Computed values

When PtO2 (phase not stated) is measured, the density is 10200 kg/m³ (298 K). With r2SCAN, we obtain for CaCl2-type PtO$_{2}$ a density of 11.73 g/cm³, an energy above competing phases of -171 meV/atom and a cohesive energy of 4.41 eV/atom. In experiments on MgGeN2 (Pna21), the density is 4.41 g/cm³ (X-ray density, X-ray powder diffraction). Calculations on MgGeN2 (space group I-42d) with r2SCAN+rVV10 yield a density of 4.45 g/cm³, an energy above competing phases of 26 meV/atom and a cohesive energy of 4.63 eV/atom. With r2SCAN+rVV10, we obtain for triclinic Rb$_{4}$Mg$_{3}$Hg$_{3}$Te$_{8}$ (space group P$\bar{1}$, No. 2) a density of 5.23 g/cm³, an energy above competing phases of 10 meV/atom and a cohesive energy of 2.60 eV/atom. With r2SCAN, we obtain for rhombohedral Li$_{8}$MgNi (space group R$\bar{3}$m, No. 166) a density of 1.19 g/cm³, an energy above competing phases of 10 meV/atom, a cohesive energy of 1.92 eV/atom and a states at Fermi level of 0.49 per eV per atom. With r2SCAN, we obtain for tetragonal Zr$_{3}$Pt$_{2}$CuIn$_{2}$Sb (space group I$\bar{4}$m2, No. 119) a density of 9.42 g/cm³, an energy above competing phases of 20 meV/atom and a cohesive energy of 5.24 eV/atom. Calculations on orthorhombic Mo$_{3}$B (space group Cmcm, No. 63) with r2SCAN yield a density of 9.43 g/cm³, an energy above competing phases of 79 meV/atom, a cohesive energy of 5.95 eV/atom and a states at Fermi level of 0.63 per eV per atom. With r2SCAN, we obtain for AgIr3O8 (space group Immm) a density of 10.16 g/cm³, an energy above competing phases of 43 meV/atom, a cohesive energy of 4.62 eV/atom and a states at Fermi level of 0.68 per eV per atom. With r2SCAN+rVV10, we obtain for tetragonal KBa$_{2}$Mg$_{2}$Mn$_{3}$As$_{5}$ (space group P4/nmm, No. 129) a density of 4.77 g/cm³, an energy above competing phases of 26 meV/atom and a cohesive energy of 3.64 eV/atom. With r2SCAN, we obtain for orthorhombic Sr$_{2}$Ni$_{2}$Au (space group Immm, No. 71) a density of 7.49 g/cm³. Calculations on a-Si$_{0.87}$Ca$_{0.13}$O$_{0.877}$N$_{0.662}$ with r2SCAN+rVV10 (remark: a learned potential made the glass) yield a density of 2.72 g/cm³. As measured, ZnMoO4 (P-1) has a density of 4.34 g/cm³. With r2SCAN+U+rVV10, we obtain for monoclinic ZnMoO$_{4}$ (space group C2/m, No. 12) a density of 4.71 g/cm³ and an energy above competing phases of 47 meV/atom. Calculations on Na2MgGeTe4 (space group I-4) with r2SCAN+rVV10 yield a density of 4.01 g/cm³, an energy above competing phases of 68 meV/atom and a cohesive energy of 2.95 eV/atom. When TiO2 (I41/amd) is measured, the density is 3.893 g/cm³ (anatase, 298 K, X-ray diffraction) and the cohesive energy is 6.5625 eV per atom (anatase, 0 K). Calculations on anatase TiO$_{2}$ with r2SCAN yield a density of 3.88 g/cm³ and a cohesive energy of 6.78 eV/atom. With r2SCAN, we obtain for orthorhombic CaCuP$_{3}$ (space group P2$_{1}$2$_{1}$2$_{1}$, No. 19) a density of 3.48 g/cm³, an energy above competing phases of 43 meV/atom and a cohesive energy of 3.84 eV/atom. With r2SCAN, we obtain for rhombohedral Ti$_{3}$NbC$_{4}$ (space group R$\bar{3}$m, No. 166) a density of 5.66 g/cm³, an energy above competing phases of 13 meV/atom, a cohesive energy of 7.28 eV/atom and a states at Fermi level of 0.24 per eV per atom. Calculations on a-(Al$_{2}$O$_{3}$)$_{0.62}$(La$_{2}$O$_{3}$)$_{0.38}$ with r2SCAN+rVV10 (remark: a learned potential made the glass) yield a density of 4.58 g/cm³. With r2SCAN, we obtain for Co2VSi (space group P63/mmc) a density of 7.09 g/cm³, an energy above competing phases of 139 meV/atom, a cohesive energy of 5.02 eV/atom and a states at Fermi level of 0.55 per eV per atom. With HSE06, we obtain for Dy3CrS6 (space group Pnnm) a density of 6.13 g/cm³ and an energy above competing phases of 2 meV/atom. With HSE06, we obtain for In7NP6 (space group I-4m2) a density of 4.972 g/cm³, a mean distance to the nearest neighbour of 2.482 Å, a lattice constant a of 4.090 Å, a lattice constant c of 40.07 Å and a mean distance from the In site to its 4 nearest neighbours of 2.500 Å. With r2SCAN, we obtain for hexagonal Ti$_{5}$Ga$_{3}$O (space group P6$_{3}$/mcm, No. 193) a density of 5.94 g/cm³, an energy above competing phases of -16 meV/atom, a cohesive energy of 4.93 eV/atom and a states at Fermi level of 0.52 per eV per atom. With r2SCAN, we obtain for trigonal HgNb$_{6}$Te$_{8}$ (space group P$\bar{3}$, No. 147) a density of 7.93 g/cm³, an energy above competing phases of 3 meV/atom, a cohesive energy of 4.33 eV/atom and a states at Fermi level of 0.42 per eV per atom. With r2SCAN+rVV10, we obtain for monoclinic Ga$_{4}$TeSe$_{3}$ (space group Cm, No. 8) a density of 5.12 g/cm³, an energy above competing phases of 13 meV/atom and a cohesive energy of 3.44 eV/atom. With r2SCAN, we obtain for K2Li2TiS4 (space group C222) a density of 2.045 g/cm³, a mean distance to the nearest neighbour of 2.546 Å, a lattice constant a of 5.856 Å, a lattice constant b of 12.77 Å, a lattice constant c of 5.823 Å and a mean distance from the S site to its 3 nearest neighbours of 2.381 Å. With r2SCAN+rVV10, we obtain for monoclinic PtO(NO$_{3}$)$_{2}$ (space group P2$_{1}$, No. 4) a density of 4.64 g/cm³, an energy above competing phases of 49 meV/atom and a cohesive energy of 3.86 eV/atom.